formula, symmetry, case, functional, remark, result
Al4MgSr, P6/mmm, "+2% [11-20] uniaxial strain, lateral dimensions fixed", r²SCAN, -, density of states within about 0.2 eV of the Fermi energy 0.491 states/eV per atom
Cu2LiMg3, P4/mmm, fixed Mg3LiAg2 cell, PBEsol+D3(BJ), -, density of states within about 0.2 eV of the Fermi energy 0.364 states/eV per atom
Al2Y, P6/mmm, "(0001) biaxial strain, ε = +1%", PBEsol, -, density of states within about 0.2 eV of the Fermi energy 0.405 states/eV per atom; average band velocity magnitude at E_F 5.730 10⁵ m/s; mean in-plane stress σ_∥ (positive = tensile) 1.512 GPa
Zn3Ca2, P-3m1, -, mTASK, -, density of states within about 0.2 eV of the Fermi energy 0.490 states/eV per atom
Ni2Ce3B2N3, I4/mmm, "(001) biaxial strain, ε = +1%", HSE06, -, density of states within about 0.2 eV of the Fermi energy 0.555 states/eV per atom
VS2, P-6m2, fixed MoS2 cell, LDA, -, density of states within about 0.2 eV of the Fermi energy 0.922 states/eV per atom; spin polarisation of the electronic states near the Fermi level -7.34 %; maximum spin magnetic moment on a single atom 0.227 μ_B
Mo3Ta4, C2/m, -, r²SCAN, -, density of states within about 0.2 eV of the Fermi energy 0.690 states/eV per atom
PbPd7P2, I4/mmm, -, r²SCAN, doubtful, density of states within about 0.2 eV of the Fermi energy 0.405 states/eV per atom